formula; symmetry; functional; volume per atom [Å^3/atom]
PtTi2Te6; P-31m, no. 162; r2SCAN+rVV10; 28